Computed values

Task: estimate the r2SCAN result for ZnSrSi$_{2}$O$_{6}$ in C2/c.
Answer: volume of the unit cell (Z = 4) 466.0 Å³

Task: estimate the PBEsol result for AuAg$_{2}$Pd$_{6}$Mg$_{3}$ in C2/m.
Answer: volume of the unit cell 371.7 Å³, number of formula units Z 2 and volume per atom 15.49 Å³

Task: estimate the r2SCAN result for Au$_{3}$MgCa$_{2}$ in P$\bar{3}$m1.
Answer: volume of the unit cell (12 atoms) 260.3 Å³

Task: estimate the HSE06+D3 result for SnPbI$_{4}$ in Pmm2.
Answer: volume of the unit cell 241.7 Å³ and number of formula units Z 1

Q: What does r2SCAN give for SnMgLi$_{2}$Se$_{4}$ in P2/m?
A: The volume of the unit cell (Z = 1) is 168.1 Å³.

Task: estimate the r2SCAN result for AlZnPS in R3m.
Answer: volume of the unit cell (hexagonal axes, 12 atoms) 240.4 Å³ and volume per atom 20.04 Å³

Q: What does PET-OMat-S (machine-learned potential) give for GaIr$_{2}$Mo in P4/mmm?
A: The volume of the unit cell (Z = 1) is 58.53 Å³.

Task: estimate the r²SCAN+rVV10 result for C$_{4}$H$_{4}$S$_{2}$ in P2$_{1}$.
Answer: volume of the unit cell (Z = 2) 269.9 Å³

Task: estimate the r2SCAN result for NbP in I41md.
Answer: volume of the unit cell 127.4 Å³ and number of atoms in the cell 8

Q: What does PET-MAD-S 1.6 (machine-learned potential) give for ZnHgCd$_{3}$S$_{5}$ in R3m?
A: The volume of the unit cell (hexagonal axes) is 730.0 Å³, the number of formula units Z is 3 and the volume per atom is 24.33 Å³.

Q: What does SevenNet-0 (machine-learned potential) give for MoCrNi2 in P4/mmm?
A: The volume of the unit cell is 49.05 Å³ and the number of atoms in the cell is 4.

Q: What does r²SCAN+SOC give for MgHg$_{2}$SSe$_{2}$ in P3m1?
A: The volume of the unit cell (12 atoms) is 324.6 Å³ and the volume per atom is 27.05 Å³.

Task: estimate the r2SCAN result for Ni$_{6}$Y$_{3}$N in Immm.
Answer: volume of the unit cell 302.0 Å³ and number of atoms in the cell 20

Task: estimate the HSE06 result for PtPdNa$_{2}$P$_{2}$S$_{8}$ in Fmmm.
Answer: volume of the unit cell 1373 Å³, number of atoms in the cell 56 and volume per atom 24.53 Å³

Q: What does PBEsol give for AlScCuSe$_{2}$Te$_{2}$ in C2?
A: The volume of the unit cell is 362.5 Å³ and the number of atoms in the cell is 14.

Task: estimate the r2SCAN result for AgRbCsP in Ama2.
Answer: volume of the unit cell (Z = 4) 534.3 Å³ and volume per atom 33.39 Å³